| formula | space group | system | method | maximum first-shell O–neighbour separation r_max [Å] | volumetric change [%] |
|---|---|---|---|---|---|
| O6SrV2 | C2/m | pressure: 2 GPa | DFT (r2SCAN) | 2.072 | -2.898 |